Computed values

Within r²SCAN, TiPtZnIn (space group F-43m) is found to have a lowest q = 0 optical phonon frequency ν_opt (minus sign if imaginary) of 95.57 cm-1. Zr4CoAg (space group P4/mmm) was studied in HSE, where its magnetic moment equals 0.2 μB/atom.